Simulation summary

compound & symmetry & method & phonon entropy S_ph(50 K) [J/(mol K)] & phonon entropy S_ph(100 K) [J/(mol K)] & phonon entropy S_ph(200 K) [J/(mol K)] & phonon entropy S_ph(298 K) [J/(mol K)] & phonon entropy S_ph(600 K) [J/(mol K)] & phonon entropy S_ph(1000 K) [J/(mol K)] & observed \\
\hline
Li2NaAsO4 & #31 & DFT-r2SCAN & 8.0 & 32.0 & 89.6 & 140.8 & 256.8 & 352.8 & - \\
IrScBa3O6 & #167 & DFT-r2SCAN & 23 & 79 & 185 & 270 & 442 & 579 & - \\
ordered Ge0.4375Si0.5625 & #6 & DFT-r2SCAN & 1.8 & 6.5 & 16.2 & 24.1 & 40.0 & 52.4 & - \\
W3Dy2O12 & #15 & DFT-r2SCAN & 36 & 109 & 248 & 360 & 609 & 811 & standard entropy 389 J/(mol K) (298 K) \\
Ba2CoO6H6 & #14 & r²SCAN+U & 27 & 84 & 194 & 282 & 472 & 630 & - \\
Zn2MgF6 & #136 & DFT-r2SCAN & 10.8 & 48.6 & 135.0 & 205.2 & 348.3 & 459.9 & - \\
C4H4Li2O6 & Cc & r²SCAN+rVV10 & 14 & 46 & 115 & 178 & 339 & 498 & - \\
CaO & #194 & DFT-r2SCAN & 1.4 & 7.6 & 24.8 & 40.0 & 71.6 & 96.2 & CaO (Fm-3m): standard entropy 40 J/(mol K) (298.15 K) \\
MnCu2SiS4 & #31 & DFT-r2SCAN & 24.8 & 73.6 & 161.6 & 228.0 & 357.6 & 457.6 & - \\
FeB & #63 & DFT-r2SCAN & 0.6 & 4.6 & 17.6 & 30.0 & 58.8 & 82.8 & FeB (Pnma): standard entropy 27.7 J/(mol K) (298 K) \\
Ga4SrS7 & #31 & DFT-r2SCAN & 46 & 126 & 264 & 366 & 563 & 713 & - \\
BeB2C2 & #59 & DFT-r2SCAN & 0.5 & 2.5 & 14.5 & 32.0 & 85.0 & 138.5 & - \\